a dielectric-dependent hybrid + spin-orbit coupling gives the interface of LaAl₀.₂₅Ga₀.₇₅O₃ with BiAlO₃ on a (001) BiAlO₃ substrate a barrier height for holes going from LaAl₀.₂₅Ga₀.₇₅O₃ to BiAlO₃ of -0.895 eV, a calculated energy gap of LaAl₀.₂₅Ga₀.₇₅O₃ of 5.270 eV and a calculated energy gap of BiAlO₃ of 2.973 eV.

HSE06 + spin-orbit coupling predicts that the interface of GaAs with Ge₀.₉₆₈₇₅Sn₀.₀₃₁₂₅ on a (110) Ge substrate has a barrier height for holes going from GaAs to Ge₀.₉₆₈₇₅Sn₀.₀₃₁₂₅ of -0.651 eV, a calculated energy gap of GaAs of 1.306 eV and a calculated energy gap of Ge₀.₉₆₈₇₅Sn₀.₀₃₁₂₅ of 0.579 eV.

a dielectric-dependent hybrid + spin-orbit coupling predicts that the interface of SrSnO₃ with LaScO₃ on a (001) Sr₀.₅Pb₀.₅ZrO₃ substrate has a barrier height for holes going from SrSnO₃ to LaScO₃ of -0.565 eV, a calculated energy gap of SrSnO₃ of 3.970 eV and a calculated energy gap of LaScO₃ of 6.066 eV.

a dielectric-dependent hybrid + spin-orbit coupling gives the interface of β-AlGaO₃ with β-Al₁.₂₅Ga₀.₇₅O₃ on a (010) β-Al₁.₂₅Ga₀.₇₅O₃ substrate (remark: this method failed a lab check: barrier for holes) a barrier height for holes going from β-AlGaO₃ to β-Al₁.₂₅Ga₀.₇₅O₃ of 0.071 eV.

HSE06 + spin-orbit coupling gives the interface of ZnTe with In₀.₁₂₅Al₀.₈₇₅As₀.₁₂₅P₀.₀₆₂₅Sb₀.₈₁₂₅ on a (110) GaAs₀.₁₂₅Sb₀.₈₇₅ substrate a barrier height for holes going from ZnTe to In₀.₁₂₅Al₀.₈₇₅As₀.₁₂₅P₀.₀₆₂₅Sb₀.₈₁₂₅ of -0.410 eV, a calculated energy gap of ZnTe of 2.01 eV and a calculated energy gap of In₀.₁₂₅Al₀.₈₇₅As₀.₁₂₅P₀.₀₆₂₅Sb₀.₈₁₂₅ of 1.35 eV.

a dielectric-dependent hybrid + spin-orbit coupling predicts that the interface of Sr₀.₅Pb₀.₅Hf₀.₅Ti₀.₅O₃ with CaHf₀.₅Ti₀.₅O₃ on a (001) SrTiO₃ substrate has a barrier height for holes going from Sr₀.₅Pb₀.₅Hf₀.₅Ti₀.₅O₃ to CaHf₀.₅Ti₀.₅O₃ of 1.210 eV, a calculated energy gap of Sr₀.₅Pb₀.₅Hf₀.₅Ti₀.₅O₃ of 3.354 eV and a calculated energy gap of CaHf₀.₅Ti₀.₅O₃ of 4.915 eV.

a dielectric-dependent hybrid + spin-orbit coupling gives the interface of La₀.₅Bi₀.₅Ga₀.₂₅Lu₀.₇₅O₃ with PbZrO₃ on a (001) La₀.₅Bi₀.₅Ga₀.₂₅Lu₀.₇₅O₃ substrate a barrier height for holes going from La₀.₅Bi₀.₅Ga₀.₂₅Lu₀.₇₅O₃ to PbZrO₃ of 0.050 eV, a calculated energy gap of La₀.₅Bi₀.₅Ga₀.₂₅Lu₀.₇₅O₃ of 3.875 eV and a calculated energy gap of PbZrO₃ of 3.566 eV.

HSE06 + spin-orbit coupling gives InP/MgSe on InP(110) a barrier height for holes going from InP to MgSe of 1.398 eV, a calculated energy gap of InP of 1.384 eV and a calculated energy gap of MgSe of 3.533 eV.

a dielectric-dependent hybrid + spin-orbit coupling predicts that Ba0.5Pb0.5TiO3/LaAl0.25Sc0.75O3 on LaAl0.25Sc0.75O3(001) has a barrier height for holes going from Ba₀.₅Pb₀.₅TiO₃ to LaAl₀.₂₅Sc₀.₇₅O₃ of 0.835 eV, a calculated energy gap of Ba₀.₅Pb₀.₅TiO₃ of 2.583 eV and a calculated energy gap of LaAl₀.₂₅Sc₀.₇₅O₃ of 6.285 eV.

a dielectric-dependent hybrid + spin-orbit coupling gives the interface of LaAlO₃ with NaTaO₃ on a (001) NaTaO₃ substrate a barrier height for holes going from LaAlO₃ to NaTaO₃ of 0.406 eV, a calculated energy gap of LaAlO₃ of 5.395 eV and a calculated energy gap of NaTaO₃ of 4.481 eV.

HSE06 + spin-orbit coupling gives the interface of Mg₀.₂₅Zn₀.₇₅O with ZnO on a (0001) In₀.₃₁₂₅Ga₀.₆₈₇₅N substrate (remark: this method failed a lab check: barrier for holes) a barrier height for holes going from Mg₀.₂₅Zn₀.₇₅O to ZnO of -0.203 eV.

HSE06 + spin-orbit coupling gives the interface of Ge with Al₀.₉₃₇₅Ga₀.₀₆₂₅As₀.₉₃₇₅Sb₀.₀₆₂₅ on a (110) Ge substrate a barrier height for holes going from Ge to Al₀.₉₃₇₅Ga₀.₀₆₂₅As₀.₉₃₇₅Sb₀.₀₆₂₅ of 1.052 eV, a calculated energy gap of Ge of 0.716 eV and a calculated energy gap of Al₀.₉₃₇₅Ga₀.₀₆₂₅As₀.₉₃₇₅Sb₀.₀₆₂₅ of 1.766 eV.

a dielectric-dependent hybrid + spin-orbit coupling predicts that the interface of KTaO₃ with KTa₀.₅Sb₀.₅O₃ on a (001) YInO₃ substrate has a barrier height for holes going from KTaO₃ to KTa₀.₅Sb₀.₅O₃ of 0.296 eV, a calculated energy gap of KTaO₃ of 3.73 eV and a calculated energy gap of KTa₀.₅Sb₀.₅O₃ of 4.79 eV.

HSE06 + spin-orbit coupling predicts that the interface of GaSb with Cd₀.₉₃₇₅Mg₀.₀₆₂₅Se on a (110) GaSb substrate has a barrier height for holes going from GaSb to Cd₀.₉₃₇₅Mg₀.₀₆₂₅Se of 1.552 eV, a calculated energy gap of GaSb of 0.593 eV and a calculated energy gap of Cd₀.₉₃₇₅Mg₀.₀₆₂₅Se of 1.498 eV.

HSE06 + spin-orbit coupling predicts that the interface of AlP with Si₀.₀₃₁₂₅Ge₀.₉₆₈₇₅ on a (110) ZnS₀.₅Se₀.₅ substrate has a barrier height for holes going from AlP to Si₀.₀₃₁₂₅Ge₀.₉₆₈₇₅ of -1.921 eV, a calculated energy gap of AlP of 2.206 eV and a calculated energy gap of Si₀.₀₃₁₂₅Ge₀.₉₆₈₇₅ of 0.537 eV.

HSE06 + spin-orbit coupling gives Mg0.375Zn0.625O/ZnO on In0.375Al0.625N(0001) (remark: this method failed a lab check: barrier for holes) a barrier height for holes going from Mg₀.₃₇₅Zn₀.₆₂₅O to ZnO of -0.298 eV.

HSE06 + spin-orbit coupling predicts that the interface of In₀.₁₈₇₅Ga₀.₈₁₂₅N with Al₀.₃₇₅Ga₀.₆₂₅N on a (0001) GaN substrate (remark: this method failed a lab check: barrier for holes) has a barrier height for holes going from In₀.₁₈₇₅Ga₀.₈₁₂₅N to Al₀.₃₇₅Ga₀.₆₂₅N of 0.550 eV.

HSE06 + spin-orbit coupling predicts that the interface of In₀.₄₃₇₅Al₀.₅₆₂₅P with AlAs₀.₆₈₇₅P₀.₃₁₂₅ on a (001) GaAs substrate has a barrier height for holes going from In₀.₄₃₇₅Al₀.₅₆₂₅P to AlAs₀.₆₈₇₅P₀.₃₁₂₅ of -0.157 eV, a calculated energy gap of In₀.₄₃₇₅Al₀.₅₆₂₅P of 2.18 eV and a calculated energy gap of AlAs₀.₆₈₇₅P₀.₃₁₂₅ of 1.93 eV.

a dielectric-dependent hybrid + spin-orbit coupling predicts that the interface of Sr₀.₅Pb₀.₅TiO₃ with PbSnO₃ on a (001) KTaO₃ substrate has a barrier height for holes going from Sr₀.₅Pb₀.₅TiO₃ to PbSnO₃ of 0.467 eV, a calculated energy gap of Sr₀.₅Pb₀.₅TiO₃ of 2.618 eV and a calculated energy gap of PbSnO₃ of 3.183 eV.

HSE06 + spin-orbit coupling predicts that the interface of Al₀.₉₃₇₅Ga₀.₀₆₂₅As with Ge₀.₈₇₅Sn₀.₁₂₅ on a (110) Ge substrate has a barrier height for holes going from Al₀.₉₃₇₅Ga₀.₀₆₂₅As to Ge₀.₈₇₅Sn₀.₁₂₅ of -1.47 eV, a calculated energy gap of Al₀.₉₃₇₅Ga₀.₀₆₂₅As of 1.96 eV and a calculated energy gap of Ge₀.₈₇₅Sn₀.₁₂₅ of 0.266 eV.

a dielectric-dependent hybrid + spin-orbit coupling predicts that K0.5Ag0.5SbO3/CaSnO3 on SrTiO3(001) has a barrier height for holes going from K₀.₅Ag₀.₅SbO₃ to CaSnO₃ of 1.21 eV, a calculated energy gap of K₀.₅Ag₀.₅SbO₃ of 1.16 eV and a calculated energy gap of CaSnO₃ of 5.19 eV.

HSE06 + spin-orbit coupling predicts that the interface of Al₀.₉₃₇₅Ga₀.₀₆₂₅N with Al₀.₃₇₅Ga₀.₆₂₅N on a (0001) Al₀.₃₇₅Ga₀.₆₂₅N substrate (remark: this method failed a lab check: barrier for holes) has a barrier height for holes going from Al₀.₉₃₇₅Ga₀.₀₆₂₅N to Al₀.₃₇₅Ga₀.₆₂₅N of -0.290 eV.

a dielectric-dependent hybrid + spin-orbit coupling gives the interface of β-Al₀.₂₅Ga₁.₇₅O₃ with β-AlIn₀.₅Ga₀.₅O₃ on a (2̄01) β-Ga₂O₃ substrate (remark: this method failed a lab check: barrier for holes) a barrier height for holes going from β-Al₀.₂₅Ga₁.₇₅O₃ to β-AlIn₀.₅Ga₀.₅O₃ of -0.251 eV.

a dielectric-dependent hybrid + spin-orbit coupling predicts that the interface of KNb₀.₇₅Sb₀.₂₅O₃ with PbTiO₃ on a (001) PbTiO₃ substrate has a barrier height for holes going from KNb₀.₇₅Sb₀.₂₅O₃ to PbTiO₃ of -1.322 eV, a calculated energy gap of KNb₀.₇₅Sb₀.₂₅O₃ of 3.302 eV and a calculated energy gap of PbTiO₃ of 2.467 eV.